Simulation summary

r²SCAN+rVV10 run on BiPb2Se6Tl3 (C2/m) finished: PDOS(EF) of thallium 6s orbitals per eV per atom of Tl = 0.38, PDOS(EF) of thallium 6p orbitals per eV per atom of Tl = 0.069, PDOS(EF) of lead 6s orbitals per eV per atom of Pb = 0.14, PDOS(EF) of lead 6p orbitals per eV per atom of Pb = 0.14, PDOS(EF) of bismuth 6s orbitals per eV per atom of Bi = 0.049, PDOS(EF) of bismuth 6p orbitals per eV per atom of Bi = 0.14
HSE run on AlLiP2Rb2 (Ibam) finished: calculated smallest direct band-gap energy Eg,dir = 2.86 eV, calculated E_gap with SO coupling = 2.62 eV
r²SCAN+rVV10 with HSE06 band edges run on BiF5 (I4/m), Sn-on-Bi substitution (SnBi), equilibrated with the crystal's decomposition phases finished: formation energy (EF = Eg/2) = 1.35 eV
r²SCAN run on marcasite-type RuSb2 (Pnnm), neutral missing Sb atom (VSb), Sb-rich growth conditions finished: E_form = 3.40 eV
vdW-DF-cx run on H2SSr2 (P-3m1) finished: bulk elastic modulus = 43 GPa
r²SCAN+rVV10 run on La4S4Te3 (C2/m) finished: shear modulus = 19.3 GPa, Young's modulus = 51.1 GPa, Poisson ratio = 0.33, ρ = 5.02 g/cm3, bulk modulus (K) = 48.7 GPa, AU = 0.94
r²SCAN run on ZnInON (Pmc21), at 600 K finished: a-axis phonon thermal conductivity κph = 15 W/m·K, κL along b = 10 W/m·K, c-axis phonon thermal conductivity kph = 11 W/m·K
r²SCAN run on OSc3Zn (Cmcm) finished: PDOS(EF) of scandium 3d orbitals per eV per atom of Sc = 0.61, PDOS(EF) of zinc 3d orbitals per eV per atom of Zn = 0.012, PDOS(EF) of oxygen 2p orbitals per eV per atom of O = 0.014